{"formula": "beta-YDS", "xc": "SevenNet-0 (machine-learned potential)", "unit cell volume [Å³]": 295.7, "number of formula units Z": 2, "volume per atom [Å³]": 13.44}
{"formula": "BaSrCu4O4", "sg": "I-4m2", "xc": "r2SCAN", "unit cell volume [Å³]": 311.6, "number of formula units Z": 2, "volume per atom [Å³]": 15.58}
{"formula": "Pb3SnS3Se", "sg": "R3m", "xc": "PBEsol", "cell volume (hexagonal axes) [Å³]": 618.8, "number of formula units Z": 3}
{"formula": "BaSr3Pt", "sg": "Pmn21", "xc": "r2SCAN+rVV10", "volume of the unit cell [Å³]": 463.1, "number of formula units Z": 2, "volume per atom [Å³]": 46.31}
{"formula": "TiNb2Si2C5", "sg": "P3m1", "xc": "r2SCAN", "unit cell volume (10 atoms) [Å³]": 124.1, "volume per atom [Å³]": 12.41}
{"formula": "Zn3CdO2S2", "sg": "C2", "xc": "HSE06", "unit cell volume [Å³]": 264.5, "number of formula units Z": 2}
{"formula": "CsPdTe", "sg": "Pnma", "xc": "PBEsol", "unit-cell volume (Z = 4) [Å³]": 458.6}
{"formula": "CaPtAuIn", "sg": "R3m", "xc": "r2SCAN", "unit cell volume (hexagonal axes) [Å³]": 264.7, "number of atoms in the cell": 12, "volume per atom [Å³]": 22.06}
{"formula": "Mg3HfNi8Ga4", "sg": "Pm-3m", "xc": "r2SCAN", "volume of the unit cell [Å³]": 205.6, "number of atoms in the cell": 16}
{"formula": "Lu2ZrO5", "sg": "Cmcm", "xc": "r2SCAN", "cell volume [Å³]": 481.6, "number of formula units Z": 4, "volume per atom [Å³]": 15.05}
{"formula": "AuSnAs", "sg": "C2", "xc": "MACE-MPA-0 (machine-learned potential)", "unit-cell volume (12 atoms) [Å³]": 317.2, "volume per atom [Å³]": 26.43}
{"formula": "Zr8Rh", "sg": "I4/mmm", "xc": "HSE06", "unit cell volume (18 atoms) [Å³]": 387.9, "volume per atom [Å³]": 21.55}